Computed values

Task: estimate the r2SCAN+rVV10 result for C13H6F4I2N2S in P-1.
Answer: computed lowest direct bandgap including spin-orbit interaction 2.57 eV

Q: What does r2SCAN meta-GGA give for PbInO(AsO4) in #15?
A: The computed lowest direct bandgap including spin-orbit interaction is 3.78 eV.

Q: What does r2SCAN meta-GGA give for Tl2SrNb6Cl18 in #148?
A: The computed lowest direct bandgap including spin-orbit interaction is 1.04 eV.

Task: estimate the r2SCAN+rVV10 result for ZnSbO2Cl in #11.
Answer: computed lowest direct bandgap including spin-orbit interaction 3.51 eV

Q: What does r2SCAN meta-GGA give for Ra2PtH6 in #64?
A: The computed lowest direct bandgap including spin-orbit interaction is 2.31 eV.

Task: estimate the r2SCAN+rVV10 result for Cs2AgHgCl5 in #36.
Answer: computed lowest direct bandgap including spin-orbit interaction 2.10 eV

Task: estimate the r2SCAN+rVV10 result for CsSb in #19.
Answer: computed lowest direct bandgap including spin-orbit interaction 0.77 eV
In experiments on CsSb (P212121), the band gap is 0.8 eV.

Task: estimate the r2SCAN+rVV10 result for Rb5TlI6 in #12.
Answer: computed lowest direct bandgap including spin-orbit interaction 3.81 eV

Task: estimate the r2SCAN+rVV10 result for SrCuInTe3 in #11.
Answer: computed lowest direct bandgap including spin-orbit interaction 0.21 eV

Q: What does r2SCAN meta-GGA give for KNaTeO3·3H2O in #159?
A: The computed lowest direct bandgap including spin-orbit interaction is 4.55 eV.

Q: What does r2SCAN+rVV10 give for CsTlB2Cl8 in #148?
A: The computed lowest direct bandgap including spin-orbit interaction is 4.61 eV.

Q: What does r2SCAN+rVV10 give for KLiHfCl6 in #163?
A: The computed lowest direct bandgap including spin-orbit interaction is 4.73 eV.

Task: estimate the r2SCAN+rVV10 result for KMgHgCl5 in #15.
Answer: computed lowest direct bandgap including spin-orbit interaction 3.24 eV

Task: estimate the r2SCAN+rVV10 result for LaSbS3 in #14.
Answer: computed lowest direct bandgap including spin-orbit interaction 1.96 eV

Task: estimate the r2SCAN meta-GGA result for AgBi2S3F in P21/m.
Answer: computed lowest direct bandgap including spin-orbit interaction 1.01 eV

Task: estimate the r2SCAN meta-GGA result for La2LuSbO7 in Imma.
Answer: computed lowest direct bandgap including spin-orbit interaction 3.11 eV

Q: What does r2SCAN meta-GGA give for LuBiO4 in C2/c?
A: The computed lowest direct bandgap including spin-orbit interaction is 1.04 eV.

Task: estimate the r2SCAN+rVV10 result for C14H24AuKN2O6S2 in P-1.
Answer: computed lowest direct bandgap including spin-orbit interaction 3.82 eV

Q: What does r2SCAN+rVV10 give for Ca2SiTe4 in #62?
A: The computed lowest direct bandgap including spin-orbit interaction is 1.49 eV.

Task: estimate the r2SCAN+rVV10 result for RbKAu4P2 in #119.
Answer: computed lowest direct bandgap including spin-orbit interaction 0.53 eV

Task: estimate the r2SCAN+rVV10 result for Tl2HgGe2Cl6 in #2.
Answer: computed lowest direct bandgap including spin-orbit interaction 2.37 eV

Task: estimate the r2SCAN meta-GGA result for YBi7Ti6O24 in #1.
Answer: computed lowest direct bandgap including spin-orbit interaction 2.74 eV

Q: What does r2SCAN+rVV10 give for Cs3Rb3Te2Se4 in #189?
A: The computed lowest direct bandgap including spin-orbit interaction is 1.05 eV.

Q: What does r2SCAN meta-GGA give for AcZnAsO in P4/nmm?
A: The computed lowest direct bandgap including spin-orbit interaction is 0.56 eV.

Task: estimate the r2SCAN meta-GGA result for CsSb2O4(PO4) in #12.
Answer: computed lowest direct bandgap including spin-orbit interaction 3.15 eV

Q: What does r2SCAN+rVV10 give for RbAuBr4 in P21/c?
A: The computed lowest direct bandgap including spin-orbit interaction is 1.61 eV.